Simulation summary

When AgCuS (space group Pnma) is calculated with r²SCAN+SOC (remark: The undoped crystal's own electrons and holes change the coefficient by 10 μV/K or more up to 10¹⁸ per cm³ at 600 K and up to 10¹⁹ at 900 K, and the second set's often at heavier doping and lower temperature too. Those values, of which some even have their sign reversed, hang on the gap, and on giving electrons and holes the same relaxation time. r2SCAN usually makes a gap too narrow), the undoped Seebeck coefficient with scattering by density of states (300 K) is 395 μV/K and the undoped Seebeck coefficient with scattering by density of states (600 K) is 60 μV/K. When Ti2TeSe6 (space group C2/m) is calculated with r²SCAN+SOC (remark: The undoped crystal's own electrons and holes change the coefficient by 10 μV/K or more up to 10¹⁹ per cm³ at 300 K, up to 10²⁰ at 600 K and up to 10²⁰ at 900 K, and the second set's often at heavier doping and lower temperature too. Those values hang on the gap, and on giving electrons and holes the same relaxation time. r2SCAN usually makes a gap too narrow. HSE06 gives these bands a gap of 0.38 eV), the undoped Seebeck coefficient with scattering by density of states (300 K) is 108 μV/K, the undoped Seebeck coefficient with scattering by density of states (600 K) is 88 μV/K and the undoped Seebeck coefficient with scattering by density of states (900 K) is 73 μV/K. We ran HSE06+SOC on AgInTe2 (space group P-4m2) and found that its undoped Seebeck coefficient with scattering by density of states (300 K) is -760 μV/K, its undoped Seebeck coefficient with scattering by density of states (600 K) is -387 μV/K and its undoped Seebeck coefficient with scattering by density of states (900 K) is -258 μV/K. When Ca2MgBi2 (space group Cmc21) is calculated with r²SCAN+SOC (remark: The undoped crystal's own electrons and holes change the coefficient by 10 μV/K or more up to 10¹⁸ per cm³ at 300 K, up to 10¹⁹ at 600 K and up to 10¹⁹ at 900 K, and the second set's often at heavier doping and lower temperature too. Those values, of which some even have their sign reversed, hang on the gap, and on giving electrons and holes the same relaxation time. r2SCAN usually makes a gap too narrow. HSE06 gives these bands a gap of 0.20 eV), the undoped Seebeck coefficient with scattering by density of states (300 K) is 218 μV/K, the undoped Seebeck coefficient with scattering by density of states (600 K) is 96 μV/K and the undoped Seebeck coefficient with scattering by density of states (900 K) is 45 μV/K. When MoTe2 (space group P-6m2) is calculated with r²SCAN+SOC (remark: The undoped crystal's own electrons and holes change the coefficient by 10 μV/K or more up to 10¹⁹ per cm³ at 900 K, and the second set's often at heavier doping and lower temperature too. Those values hang on the gap, and on giving electrons and holes the same relaxation time. r2SCAN usually makes a gap too narrow. HSE06 gives these bands a gap of 1.25 eV), the undoped Seebeck coefficient with scattering by density of states (600 K) is 455 μV/K and the undoped Seebeck coefficient with scattering by density of states (900 K) is 256 μV/K. When Ca3Al2Ge2 (space group Immm) is calculated with HSE06+SOC, the undoped Seebeck coefficient with scattering by density of states (300 K) is -10 μV/K and the undoped Seebeck coefficient with scattering by density of states (600 K) is -11 μV/K. When Hf2Se3S (space group P-3m1) is calculated with r²SCAN+SOC (remark: The undoped crystal's own electrons and holes change the coefficient by 10 μV/K or more up to 10¹⁹ per cm³ at 900 K, and the second set's often at heavier doping and lower temperature too. Those values hang on the gap, and on giving electrons and holes the same relaxation time. r2SCAN usually makes a gap too narrow. HSE06 gives these bands a gap of 1.05 eV), the undoped Seebeck coefficient with scattering by density of states (600 K) is 244 μV/K and the undoped Seebeck coefficient with scattering by density of states (900 K) is 179 μV/K. When Cu2SnS3 (space group Cc) is calculated with r²SCAN+SOC (remark: The undoped crystal's own electrons and holes change the coefficient by 10 μV/K or more up to 10¹⁹ per cm³ at 300 K, up to 10²⁰ at 600 K and up to 10²⁰ at 900 K, and the second set's often at heavier doping and lower temperature too. Those values, of which some even have their sign reversed, hang on the gap, and on giving electrons and holes the same relaxation time. r2SCAN usually makes a gap too narrow. HSE06 gives these bands a gap of 0.57 eV), the undoped Seebeck coefficient with scattering by density of states (300 K) is -82 μV/K, the undoped Seebeck coefficient with scattering by density of states (600 K) is -51 μV/K and the undoped Seebeck coefficient with scattering by density of states (900 K) is -36 μV/K. We ran r²SCAN+SOC on LuAsSe (space group Pnma) (remark: The undoped crystal's own electrons and holes change the coefficient by 10 μV/K or more up to 10¹⁹ per cm³ at 300 K, up to 10²⁰ at 600 K and up to 10²⁰ at 900 K, and the second set's often at heavier doping and lower temperature too. Those values, of which some even have their sign reversed, hang on the gap, and on giving electrons and holes the same relaxation time. r2SCAN usually makes a gap too narrow) and found that its undoped Seebeck coefficient with scattering by density of states (300 K) is 123 μV/K, its undoped Seebeck coefficient with scattering by density of states (600 K) is 30 μV/K and its undoped Seebeck coefficient with scattering by density of states (900 K) is -42 μV/K. When CaZnSn (space group P63/mmc) is calculated with r²SCAN+SOC (remark: The undoped crystal's own electrons and holes change the coefficient by 10 μV/K or more up to 10²⁰ per cm³ at 300 K, up to 10²⁰ at 600 K and up to 10²⁰ at 900 K, and the second set's often at heavier doping and lower temperature too. Those values, of which some even have their sign reversed, hang on the overlap, and on giving electrons and holes the same relaxation time. r2SCAN can close a real gap. HSE06 gives these bands no gap), the undoped Seebeck coefficient with scattering by density of states (300 K) is 30 μV/K, the undoped Seebeck coefficient with scattering by density of states (600 K) is 52 μV/K and the undoped Seebeck coefficient with scattering by density of states (900 K) is 44 μV/K. When antiperovskite Sc3PbB is calculated with r²SCAN+SOC (remark: The undoped crystal's own electrons and holes change the coefficient by 10 μV/K or more up to 10²¹ per cm³ at 300 K, up to 10²¹ at 600 K and up to 10²¹ at 900 K, and the second set's often at heavier doping and lower temperature too. Those values hang on the overlap, and on giving electrons and holes the same relaxation time. r2SCAN can close a real gap. HSE06 gives these bands no gap), the undoped Seebeck coefficient with scattering by density of states (300 K) is 25 μV/K, the undoped Seebeck coefficient with scattering by density of states (600 K) is 24 μV/K and the undoped Seebeck coefficient with scattering by density of states (900 K) is 28 μV/K. When Ag2GeO3 (space group P212121) is calculated with r²SCAN+SOC (remark: The undoped crystal's own electrons and holes change the coefficient by 10 μV/K or more up to 10¹⁹ per cm³ at 600 K and up to 10²⁰ at 900 K, and the second set's often at heavier doping and lower temperature too. Those values, of which some even have their sign reversed, hang on the gap, and on giving electrons and holes the same relaxation time. r2SCAN usually makes a gap too narrow. HSE06 gives these bands a gap of 1.29 eV), the undoped Seebeck coefficient with scattering by density of states (300 K) is -718 μV/K, the undoped Seebeck coefficient with scattering by density of states (600 K) is -396 μV/K and the undoped Seebeck coefficient with scattering by density of states (900 K) is -276 μV/K. We ran r²SCAN+SOC on Ca2In2O5 (space group Ima2) and found that its undoped Seebeck coefficient with scattering by density of states (900 K) is -788 μV/K. We ran r²SCAN+SOC on ErAgS2 (space group I41md) and found that its undoped Seebeck coefficient with scattering by density of states (900 K) is -682 μV/K. We ran r²SCAN+SOC on MoNiP8 (space group P-31c) (remark: The undoped crystal's own electrons and holes change the coefficient by 10 μV/K or more up to 10²¹ per cm³ at 300 K, up to 10²¹ at 600 K and up to 10²¹ at 900 K, and the second set's often at heavier doping and lower temperature too. Those values hang on the overlap, and on giving electrons and holes the same relaxation time. r2SCAN can close a real gap. HSE06 gives these bands no gap) and found that its undoped Seebeck coefficient with scattering by density of states (300 K) is -32 μV/K, its undoped Seebeck coefficient with scattering by density of states (600 K) is -14 μV/K and its undoped Seebeck coefficient with scattering by density of states (900 K) is -1 μV/K. When BaCuAs (space group P-6m2) is calculated with HSE06+SOC, the undoped Seebeck coefficient with scattering by density of states (600 K) is 405 μV/K and the undoped Seebeck coefficient with scattering by density of states (900 K) is 273 μV/K. When AlSiP (space group P3m1) is calculated with HSE06+SOC, the undoped Seebeck coefficient with scattering by density of states (900 K) is -408 μV/K. When Ag4TeO5 (space group I4/m) is calculated with r²SCAN+SOC (remark: The undoped crystal's own electrons and holes change the coefficient by 10 μV/K or more up to 10¹⁹ per cm³ at 300 K, up to 10²¹ at 600 K and up to 10²¹ at 900 K, and the second set's often at heavier doping and lower temperature too. Those values, of which some even have their sign reversed, hang on the gap, and on giving electrons and holes the same relaxation time. r2SCAN usually makes a gap too narrow. HSE06 gives these bands a gap of 0.86 eV), the undoped Seebeck coefficient with scattering by density of states (300 K) is -221 μV/K, the undoped Seebeck coefficient with scattering by density of states (600 K) is -129 μV/K and the undoped Seebeck coefficient with scattering by density of states (900 K) is -103 μV/K. We ran HSE06+SOC on AsP3 (space group Cm) and found that its undoped Seebeck coefficient with scattering by density of states (300 K) is -488 μV/K, its undoped Seebeck coefficient with scattering by density of states (600 K) is -168 μV/K and its undoped Seebeck coefficient with scattering by density of states (900 K) is -71 μV/K. When Hf2SeS3 (space group P-3m1) is calculated with r²SCAN+SOC (remark: The undoped crystal's own electrons and holes change the coefficient by 10 μV/K or more up to 10¹⁸ per cm³ at 900 K, and the second set's often at heavier doping and lower temperature too. Those values hang on the gap, and on giving electrons and holes the same relaxation time. r2SCAN usually makes a gap too narrow. HSE06 gives these bands a gap of 1.44 eV), the undoped Seebeck coefficient with scattering by density of states (600 K) is -496 μV/K and the undoped Seebeck coefficient with scattering by density of states (900 K) is -215 μV/K. We ran r²SCAN+SOC on Sb2S3 (space group C2/m) (remark: The undoped crystal's own electrons and holes change the coefficient by 10 μV/K or more up to 10¹⁸ per cm³ at 900 K, and the second set's often at heavier doping and lower temperature too. Those values hang on the gap, and on giving electrons and holes the same relaxation time. r2SCAN usually makes a gap too narrow. HSE06 gives these bands a gap of 1.55 eV) and found that its undoped Seebeck coefficient with scattering by density of states (600 K) is -924 μV/K and its undoped Seebeck coefficient with scattering by density of states (900 K) is -622 μV/K. When Ca2Sb2O2Se3 (space group C2/m) is calculated with r²SCAN+SOC (remark: The undoped crystal's own electrons and holes change the coefficient by 10 μV/K or more up to 10¹⁸ per cm³ at 600 K and up to 10¹⁹ at 900 K, and the second set's often at heavier doping and lower temperature too. Those values hang on the gap, and on giving electrons and holes the same relaxation time. r2SCAN usually makes a gap too narrow. HSE06 gives these bands a gap of 0.63 eV), the undoped Seebeck coefficient with scattering by density of states (300 K) is 424 μV/K, the undoped Seebeck coefficient with scattering by density of states (600 K) is 240 μV/K and the undoped Seebeck coefficient with scattering by density of states (900 K) is 177 μV/K.